DFT results

[AM05] Y2Sc2InN5 (C2/m): volume of the conventional unit cell (40 atoms) = 510.3 Å³
[r2SCAN meta-GGA] Ta2Te2O11 (C2/c, no. 15): volume of the conventional unit cell (60 atoms) = 705.6 Å³
[r2SCAN+U] CsCr3O8 (Pnma, no. 62): volume of the conventional unit cell = 742.1 Å³, number of atoms in the cell = 48
[r2SCAN meta-GGA] Sr2AuGa3 (P-6m2, no. 187): volume of the conventional unit cell (6 atoms) = 153.0 Å³
[optB88-vdW] theta-TaN (P-6m2, no. 187): volume of the conventional unit cell (Z = 1) = 21.92 Å³, volume per atom = 10.96 Å³
[r2SCAN meta-GGA] MgCu2GeO4 (I-4): volume of the conventional unit cell (Z = 2) = 189.3 Å³, volume per atom = 11.83 Å³
[r2SCAN+rVV10] Al(SH)S (Pm, no. 6): volume of the conventional unit cell (Z = 2) = 154.8 Å³
[HSE06 hybrid DFT] HfV2O6 (Pbcn, no. 60): volume of the conventional unit cell = 365.4 Å³, number of formula units Z = 4, volume per atom = 10.15 Å³
[HSE06 hybrid DFT] Cu2In (C2/c, no. 15): volume of the conventional unit cell = 183.4 Å³, number of formula units Z = 4
[HSE06 hybrid DFT] La2CrCoO6 (R-3): volume of the conventional unit cell (hexagonal axes) = 351.9 Å³, number of formula units Z = 3, volume per atom = 11.73 Å³
[r2SCAN meta-GGA] ZrB8 (Cm): volume of the conventional unit cell (Z = 16) = 1194 Å³
[SevenNet-l3i5 (machine-learned potential)] NiPt2Cu3 (Pmmm, no. 47): volume of the conventional unit cell (6 atoms) = 77.83 Å³
[DFT (PBEsol)] Co3Rh5 (C2/m, no. 12): volume of the conventional unit cell (Z = 4) = 405.1 Å³
[MS2] SrSnHf2O6 (P4/mmm): volume of the conventional unit cell (10 atoms) = 137.6 Å³
[r2SCAN meta-GGA] MgGa (Cmcm, no. 63): volume of the conventional unit cell (8 atoms) = 158.1 Å³, volume per atom = 19.76 Å³
[PET-OMat-S (machine-learned potential)] Sc5HfMn4 (P4/mmm, no. 123) (remark: doubtful: it relaxed to a cell whose proportions differ from the given one's by over 8%): volume of the conventional unit cell (Z = 1) = 184.9 Å³
[AM05] Mg2ZnO3 (P4/nmm, no. 129): volume of the conventional unit cell (12 atoms) = 114.8 Å³
[DFT (PBEsol)] TiIr4Al5 (P4/mmm): volume of the conventional unit cell = 138.9 Å³, number of atoms in the cell = 10, volume per atom = 13.89 Å³
[DFT-LDA] TaSi2 (I4/mmm): volume of the conventional unit cell = 85.12 Å³, number of formula units Z = 2
[r2SCAN meta-GGA] BaBiO2F (P21/m, no. 11): volume of the conventional unit cell = 218.0 Å³, number of atoms in the cell = 10
[r2SCAN meta-GGA] ThCr2Si2-type RbCo2Se2 (I4/mmm, no. 139): volume of the conventional unit cell = 219.6 Å³, number of formula units Z = 2
[PET-OMat-S (machine-learned potential)] BaCu2InS4 (I222, no. 23): volume of the conventional unit cell (16 atoms) = 364.7 Å³, volume per atom = 22.79 Å³
[DFT (PBEsol)] V15Co (Cmmm, no. 65): volume of the conventional unit cell (Z = 2) = 405.8 Å³
[r2SCAN meta-GGA] Ti2VAu (P4/mmm, no. 123): volume of the conventional unit cell = 63.26 Å³, number of atoms in the cell = 4
[r2SCANh] Y7Sc4SbN12 (P3m1, no. 156): volume of the conventional unit cell (Z = 1) = 326.4 Å³
[N12] Sc3Se2P2 (C2/m, no. 12): volume of the conventional unit cell (14 atoms) = 288.3 Å³
[r2SCAN+D3(BJ)-ATM] Cs2RbNbOF5 (I4mm, no. 107): volume of the conventional unit cell = 411.8 Å³, number of atoms in the cell = 20, volume per atom = 20.59 Å³
[r2SCAN+rVV10] SiO2 (C2/m, no. 12): volume of the conventional unit cell = 330.0 Å³, number of formula units Z = 8
[r2SCAN+SOC] TaMoW6 (Cmmm, no. 65): volume of the conventional unit cell = 257.4 Å³, number of atoms in the cell = 16
[SevenNet-0 (machine-learned potential)] Nb2TiC3 (P-3m1, no. 164): volume of the conventional unit cell = 66.22 Å³, number of formula units Z = 1
[DFT (PBEsol)] LiPd4CuAl2 (R-3m, no. 166): volume of the conventional unit cell (hexagonal axes, 24 atoms) = 319.4 Å³
[r2SCANh] CuPdF4 (Cc, no. 9): volume of the conventional unit cell (24 atoms) = 301.9 Å³